DFT results

With r²SCAN+rVV10, we obtain for B4O3N2 (P1) a unit-cell volume of 82.89 Å³ and a number of atoms in the cell of 9.

With GGA-PBEsol, we obtain for Co4CuAgAl2 (Cmmm) a cell volume of 191.4 Å³, a number of formula units Z of 2 and a volume per atom of 11.96 Å³.

With HSE, we obtain for RbNaO (P4/nmm) a cell volume (6 atoms) of 107.9 Å³.

Calculations on VCrMnGe (F-43m) with r²SCAN (remark: doubtful) yield a unit-cell volume of 198.0 Å³, a number of formula units Z of 4 and a volume per atom of 12.38 Å³.